Ba₄Pu₃MoO₁₂ [Im-3m] by DFT (r2SCAN) → effective density of valence states at 300 K 1.1e+21 per cm³, distance to the next valence band of its spin 0.00 eV, distance to the valence top of the other spin 0.23 eV
La₅V₃O₇Se₆ [Pmmn] by hybrid DFT (HSE06) → effective density of valence states at 300 K 2.1e+20 per cm³
RbPbMoF₆ [Imma] by r2SCAN+U → effective density of valence states at 300 K 6e+20 per cm³, distance to the next valence band of its spin 0.00 eV, distance to the valence top of the other spin 1.24 eV
K₃CmF₈ [I4/mmm] by DFT (r2SCAN) → effective density of valence states at 300 K 6e+20 per cm³, distance to the next valence band of its spin 0.00 eV, distance to the valence top of the other spin 0.34 eV
ZnInVF₆ [C2] by r2SCAN+U → effective density of valence states at 300 K 2.3e+20 per cm³, distance to the next valence band of its spin 0.12 eV, distance to the valence top of the other spin 0.53 eV
CsCeTe4 [P4/nbm] by r2SCAN+rVV10 → effective density of valence states at 300 K 9.6e+19 per cm³, distance to the next valence band of its spin 0.00 eV, distance to the valence top of the other spin 0.03 eV
C₂₈H₄₆Ni [P-1] by r2SCAN+rVV10 → effective density of valence states at 300 K 4.1e+20 per cm³, distance to the next valence band of its spin 0.10 eV, distance to the valence top of the other spin 1.56 eV
LiPuI₃ [P2₁/m] by r2SCAN+rVV10 → effective density of valence states at 300 K 8.3e+19 per cm³, distance to the next valence band of its spin 0.03 eV, distance to the valence top of the other spin 2.81 eV
Mn3Fe2O8 [C2/m] by r2SCAN+U → effective density of valence states at 300 K 2.1e+20 per cm³, distance to the next valence band of its spin 0.16 eV, distance to the valence top of the other spin 0.96 eV
C₁₆H₁₆CuO₄ [P-1] by r2SCAN+rVV10 → effective density of valence states at 300 K 3.3e+20 per cm³, distance to the next valence band of its spin 0.02 eV, distance to the valence top of the other spin 0.29 eV
AlMo₄Te₄Se₄ [F-43m] by DFT (r2SCAN) → effective density of valence states at 300 K 3.7e+20 per cm³, distance to the next valence band of its spin 0.00 eV, distance to the valence top of the other spin 0.00 eV
YTh3O8 [C2/m] by DFT (r2SCAN) → effective density of valence states at 300 K 1.7e+20 per cm³, distance to the next valence band of its spin 0.12 eV, distance to the valence top of the other spin 0.17 eV